First-principles data

According to r2SCAN with spin–orbit coupling, negative charge carriers (e⁻) in GeSiS4 (I-4, no. 82) has a Seebeck coefficient S at T = 300 K and doping concentration 1e+18 cm⁻³ of -504 uV/K, a Seebeck coefficient S at T = 300 K and doping concentration 1e+19 cm⁻³ of -308 uV/K, a Seebeck coefficient S at T = 300 K and doping concentration 1e+20 cm⁻³ of -131 uV/K and a Seebeck coefficient S at T = 300 K and doping concentration 1e+21 cm⁻³ of -37 uV/K.
At the r2SCAN with spin–orbit coupling level, negative charge carriers (e⁻) in Ag2SnTe3 (Cmc21, no. 36) (remark: The undoped crystal's own electrons and holes change the coefficient by 10 μV/K or more up to 10¹⁹ per cm³ at 600 K and up to 10²⁰ at 900 K, and the second set's often at heavier doping and lower temperature too. Those values hang on the gap, and on giving electrons and holes the same relaxation time. r2SCAN usually makes a gap too narrow. HSE06 gives these bands a gap of 0.38 eV) shows a Seebeck coefficient S at T = 300 K and doping concentration 1e+18 cm⁻³ of -136 uV/K, a Seebeck coefficient S at T = 300 K and doping concentration 1e+19 cm⁻³ of -89 uV/K, a Seebeck coefficient S at T = 300 K and doping concentration 1e+20 cm⁻³ of -100 uV/K and a Seebeck coefficient S at T = 300 K and doping concentration 1e+21 cm⁻³ of -37 uV/K.
According to r2SCAN with spin–orbit coupling, negative charge carriers (e⁻) in Li5NBr2 (Immm, no. 71) has a Seebeck coefficient S at T = 300 K and doping concentration 1e+18 cm⁻³ of -368 uV/K, a Seebeck coefficient S at T = 300 K and doping concentration 1e+19 cm⁻³ of -181 uV/K and a Seebeck coefficient S at T = 300 K and doping concentration 1e+20 cm⁻³ of -53 uV/K.
At the r2SCAN with spin–orbit coupling level, negative charge carriers (e⁻) in Zr3Pd4Bi2Sb2 (I-42m, no. 121) (remark: The undoped crystal's own electrons and holes change the coefficient by 10 μV/K or more up to 10¹⁸ per cm³ at 600 K and up to 10¹⁹ at 900 K, and the second set's often at heavier doping and lower temperature too. Those values hang on the gap, and on giving electrons and holes the same relaxation time. HSE06 gives these bands a gap of 0.58 eV) shows a Seebeck coefficient S at T = 300 K and doping concentration 1e+18 cm⁻³ of -372 uV/K, a Seebeck coefficient S at T = 300 K and doping concentration 1e+19 cm⁻³ of -186 uV/K, a Seebeck coefficient S at T = 300 K and doping concentration 1e+20 cm⁻³ of -88 uV/K and a Seebeck coefficient S at T = 300 K and doping concentration 1e+21 cm⁻³ of -59 uV/K.
At the r2SCAN with spin–orbit coupling level, positive charge carriers (holes) in rocksalt PbSe (remark: The undoped crystal's own electrons and holes change the coefficient by 10 μV/K or more up to 10¹⁸ per cm³ at 300 K, up to 10¹⁹ at 600 K and up to 10²⁰ at 900 K, and the second set's often at heavier doping and lower temperature too. Those values hang on the gap, and on giving electrons and holes the same relaxation time. r2SCAN usually makes a gap too narrow. HSE06 gives these bands a gap of 0.14 eV) shows a Seebeck coefficient S at T = 300 K and doping concentration 1e+18 cm⁻³ of 166 uV/K, a Seebeck coefficient S at T = 300 K and doping concentration 1e+19 cm⁻³ of 114 uV/K, a Seebeck coefficient S at T = 300 K and doping concentration 1e+20 cm⁻³ of 61 uV/K and a Seebeck coefficient S at T = 300 K and doping concentration 1e+21 cm⁻³ of 59 uV/K.
According to r2SCAN with spin–orbit coupling, positive charge carriers (holes) in K2AgP (Cmcm, no. 63) (remark: The undoped crystal's own electrons and holes change the coefficient by 10 μV/K or more up to 10¹⁸ per cm³ at 900 K, and the second set's often at heavier doping and lower temperature too. Those values hang on the gap, and on giving electrons and holes the same relaxation time. r2SCAN usually makes a gap too narrow. HSE06 gives these bands a gap of 1.83 eV) has a Seebeck coefficient S at T = 300 K and doping concentration 1e+18 cm⁻³ of 677 uV/K, a Seebeck coefficient S at T = 300 K and doping concentration 1e+19 cm⁻³ of 480 uV/K, a Seebeck coefficient S at T = 300 K and doping concentration 1e+20 cm⁻³ of 292 uV/K and a Seebeck coefficient S at T = 300 K and doping concentration 1e+21 cm⁻³ of 133 uV/K.
According to r2SCAN with spin–orbit coupling, negative charge carriers (e⁻) in La2P3N7 (C2/c, no. 15) has a Seebeck coefficient S at T = 300 K and doping concentration 1e+18 cm⁻³ of -601 uV/K, a Seebeck coefficient S at T = 300 K and doping concentration 1e+19 cm⁻³ of -404 uV/K, a Seebeck coefficient S at T = 300 K and doping concentration 1e+20 cm⁻³ of -217 uV/K and a Seebeck coefficient S at T = 300 K and doping concentration 1e+21 cm⁻³ of -96 uV/K.
According to r2SCAN with spin–orbit coupling, positive charge carriers (holes) in AlSiP (R3m, no. 160) has a Seebeck coefficient S at T = 300 K and doping concentration 1e+18 cm⁻³ of 495 uV/K, a Seebeck coefficient S at T = 300 K and doping concentration 1e+19 cm⁻³ of 303 uV/K, a Seebeck coefficient S at T = 300 K and doping concentration 1e+20 cm⁻³ of 135 uV/K and a Seebeck coefficient S at T = 300 K and doping concentration 1e+21 cm⁻³ of 30 uV/K.
At the r2SCAN with spin–orbit coupling level, negative charge carriers (e⁻) in Zn2SnTe4 (P-42m, no. 111) (remark: The undoped crystal's own electrons and holes change the coefficient by 10 μV/K or more up to 10¹⁹ per cm³ at 300 K, up to 10¹⁹ at 600 K and up to 10²⁰ at 900 K, and the second set's often at heavier doping and lower temperature too. Those values hang on the gap, and on giving electrons and holes the same relaxation time. r2SCAN usually makes a gap too narrow. HSE06 gives these bands a gap of 0.19 eV) shows a Seebeck coefficient S at T = 300 K and doping concentration 1e+18 cm⁻³ of -94 uV/K, a Seebeck coefficient S at T = 300 K and doping concentration 1e+19 cm⁻³ of -146 uV/K and a Seebeck coefficient S at T = 300 K and doping concentration 1e+20 cm⁻³ of -52 uV/K.
According to HSE06 with spin–orbit coupling, positive charge carriers (holes) in ThSiSe (I4/mmm, no. 139) has a Seebeck coefficient S at T = 300 K and doping concentration 1e+18 cm⁻³ of 23 uV/K, a Seebeck coefficient S at T = 300 K and doping concentration 1e+19 cm⁻³ of 23 uV/K and a Seebeck coefficient S at T = 300 K and doping concentration 1e+21 cm⁻³ of 28 uV/K.
According to r2SCAN with spin–orbit coupling, electrons in CaTi2O5 (Pbam) has a Seebeck coefficient S at T = 300 K and doping concentration 1e+18 cm⁻³ of -684 uV/K, a Seebeck coefficient S at T = 300 K and doping concentration 1e+19 cm⁻³ of -486 uV/K, a Seebeck coefficient S at T = 300 K and doping concentration 1e+20 cm⁻³ of -294 uV/K and a Seebeck coefficient S at T = 300 K and doping concentration 1e+21 cm⁻³ of -124 uV/K.
At the HSE06 level, negative charge carriers (e⁻) in ErSCl (Pmmn, no. 59) shows a Seebeck coefficient S at T = 300 K and doping concentration 1e+18 cm⁻³ of -564 uV/K, a Seebeck coefficient S at T = 300 K and doping concentration 1e+19 cm⁻³ of -372 uV/K, a Seebeck coefficient S at T = 300 K and doping concentration 1e+20 cm⁻³ of -209 uV/K and a Seebeck coefficient S at T = 300 K and doping concentration 1e+21 cm⁻³ of -78 uV/K.
At the r2SCAN with spin–orbit coupling level, electrons in MgCd3O4 (Cmmm) (remark: The undoped crystal's own electrons and holes change the coefficient by 10 μV/K or more up to 10¹⁸ per cm³ at 600 K and up to 10¹⁹ at 900 K, and the second set's often at heavier doping and lower temperature too. Those values hang on the gap, and on giving electrons and holes the same relaxation time. r2SCAN usually makes a gap too narrow. HSE06 gives these bands a gap of 1.33 eV) shows a Seebeck coefficient S at T = 300 K and doping concentration 1e+18 cm⁻³ of -285 uV/K, a Seebeck coefficient S at T = 300 K and doping concentration 1e+19 cm⁻³ of -114 uV/K and a Seebeck coefficient S at T = 300 K and doping concentration 1e+20 cm⁻³ of -30 uV/K.
According to r2SCAN with spin–orbit coupling, positive charge carriers (holes) in Ba2WS5 (I4mm, no. 107) (remark: The undoped crystal's own electrons and holes change the coefficient by 10 μV/K or more up to 10¹⁸ per cm³ at 600 K and up to 10¹⁹ at 900 K, and the second set's often at heavier doping and lower temperature too. Those values hang on the gap, and on giving electrons and holes the same relaxation time. r2SCAN usually makes a gap too narrow. HSE06 gives these bands a gap of 1.20 eV) has a Seebeck coefficient S at T = 300 K and doping concentration 1e+18 cm⁻³ of 492 uV/K, a Seebeck coefficient S at T = 300 K and doping concentration 1e+19 cm⁻³ of 297 uV/K, a Seebeck coefficient S at T = 300 K and doping concentration 1e+20 cm⁻³ of 128 uV/K and a Seebeck coefficient S at T = 300 K and doping concentration 1e+21 cm⁻³ of 48 uV/K.
At the HSE06 with spin–orbit coupling level, positive charge carriers (holes) in rhombohedral YOF shows a Seebeck coefficient S at T = 300 K and doping concentration 1e+18 cm⁻³ of 723 uV/K, a Seebeck coefficient S at T = 300 K and doping concentration 1e+19 cm⁻³ of 524 uV/K, a Seebeck coefficient S at T = 300 K and doping concentration 1e+20 cm⁻³ of 326 uV/K and a Seebeck coefficient S at T = 300 K and doping concentration 1e+21 cm⁻³ of 131 uV/K.
At the HSE06 with spin–orbit coupling level, positive charge carriers (holes) in Sr2Hf3O8 (C2/m, no. 12) shows a Seebeck coefficient S at T = 300 K and doping concentration 1e+18 cm⁻³ of 696 uV/K, a Seebeck coefficient S at T = 300 K and doping concentration 1e+19 cm⁻³ of 498 uV/K, a Seebeck coefficient S at T = 300 K and doping concentration 1e+20 cm⁻³ of 301 uV/K and a Seebeck coefficient S at T = 300 K and doping concentration 1e+21 cm⁻³ of 119 uV/K.
According to r2SCAN with spin–orbit coupling, negative charge carriers (e⁻) in Nb3S5 (P1, no. 1) (remark: The undoped crystal's own electrons and holes change the coefficient by 10 μV/K or more up to 10²¹ per cm³ at 300 K, up to 10²¹ at 600 K and up to 10²¹ at 900 K, and the second set's often at heavier doping and lower temperature too. Those values, of which some even have their sign reversed, hang on the overlap, and on giving electrons and holes the same relaxation time. r2SCAN can close a real gap. HSE06 gives these bands no gap) has a Seebeck coefficient S at T = 300 K and doping concentration 1e+18 cm⁻³ of 29 uV/K, a Seebeck coefficient S at T = 300 K and doping concentration 1e+19 cm⁻³ of 25 uV/K, a Seebeck coefficient S at T = 300 K and doping concentration 1e+20 cm⁻³ of -6 uV/K and a Seebeck coefficient S at T = 300 K and doping concentration 1e+21 cm⁻³ of -39 uV/K.
According to r2SCAN with spin–orbit coupling, positive charge carriers (holes) in Ba2Mg2P3 (C2/m, no. 12) (remark: The undoped crystal's own electrons and holes change the coefficient by 10 μV/K or more up to 10¹⁸ per cm³ at 600 K and up to 10¹⁹ at 900 K, and the second set's often at heavier doping and lower temperature too. Those values, of which some even have their sign reversed, hang on the gap, and on giving electrons and holes the same relaxation time. r2SCAN usually makes a gap too narrow. HSE06 gives these bands a gap of 0.94 eV) has a Seebeck coefficient S at T = 300 K and doping concentration 1e+18 cm⁻³ of 533 uV/K, a Seebeck coefficient S at T = 300 K and doping concentration 1e+19 cm⁻³ of 336 uV/K, a Seebeck coefficient S at T = 300 K and doping concentration 1e+20 cm⁻³ of 150 uV/K and a Seebeck coefficient S at T = 300 K and doping concentration 1e+21 cm⁻³ of 9 uV/K.
At the r2SCAN with spin–orbit coupling level, negative charge carriers (e⁻) in CsSmS2 (R-3m, no. 166) shows a Seebeck coefficient S at T = 300 K and doping concentration 1e+18 cm⁻³ of -518 uV/K, a Seebeck coefficient S at T = 300 K and doping concentration 1e+19 cm⁻³ of -322 uV/K, a Seebeck coefficient S at T = 300 K and doping concentration 1e+20 cm⁻³ of -142 uV/K and a Seebeck coefficient S at T = 300 K and doping concentration 1e+21 cm⁻³ of -37 uV/K.
According to r2SCAN with spin–orbit coupling, negative charge carriers (e⁻) in CaRhIn4 (Pmma, no. 51) (remark: The undoped crystal's own electrons and holes change the coefficient by 10 μV/K or more up to 10²¹ per cm³ at 300 K, up to 10²¹ at 600 K and up to 10²¹ at 900 K, and the second set's often at heavier doping and lower temperature too. Those values, of which some even have their sign reversed, hang on the overlap, and on giving electrons and holes the same relaxation time. HSE06 gives these bands no gap) has a Seebeck coefficient S at T = 300 K and doping concentration 1e+18 cm⁻³ of 0 uV/K, a Seebeck coefficient S at T = 300 K and doping concentration 1e+19 cm⁻³ of 0 uV/K, a Seebeck coefficient S at T = 300 K and doping concentration 1e+20 cm⁻³ of 1 uV/K and a Seebeck coefficient S at T = 300 K and doping concentration 1e+21 cm⁻³ of 3 uV/K.
According to HSE06 with spin–orbit coupling, holes in Nb2Rh2GaSb (I-42d) has a Seebeck coefficient S at T = 300 K and doping concentration 1e+18 cm⁻³ of 485 uV/K, a Seebeck coefficient S at T = 300 K and doping concentration 1e+19 cm⁻³ of 290 uV/K, a Seebeck coefficient S at T = 300 K and doping concentration 1e+20 cm⁻³ of 122 uV/K and a Seebeck coefficient S at T = 300 K and doping concentration 1e+21 cm⁻³ of 48 uV/K.
According to HSE06 with spin–orbit coupling, electrons in ScRhTe (F-43m) has a Seebeck coefficient S at T = 300 K and doping concentration 1e+18 cm⁻³ of -552 uV/K, a Seebeck coefficient S at T = 300 K and doping concentration 1e+19 cm⁻³ of -359 uV/K, a Seebeck coefficient S at T = 300 K and doping concentration 1e+20 cm⁻³ of -183 uV/K and a Seebeck coefficient S at T = 300 K and doping concentration 1e+21 cm⁻³ of -48 uV/K.
According to HSE06 with spin–orbit coupling, negative charge carriers (e⁻) in Ag2GaBSe4 (I-4, no. 82) has a Seebeck coefficient S at T = 300 K and doping concentration 1e+18 cm⁻³ of -246 uV/K, a Seebeck coefficient S at T = 300 K and doping concentration 1e+19 cm⁻³ of -88 uV/K and a Seebeck coefficient S at T = 300 K and doping concentration 1e+20 cm⁻³ of -24 uV/K.
At the r2SCAN with spin–orbit coupling level, positive charge carriers (holes) in NaZn(SO4)F (C2/c, no. 15) shows a Seebeck coefficient S at T = 300 K and doping concentration 1e+18 cm⁻³ of 767 uV/K, a Seebeck coefficient S at T = 300 K and doping concentration 1e+19 cm⁻³ of 569 uV/K, a Seebeck coefficient S at T = 300 K and doping concentration 1e+20 cm⁻³ of 371 uV/K and a Seebeck coefficient S at T = 300 K and doping concentration 1e+21 cm⁻³ of 174 uV/K.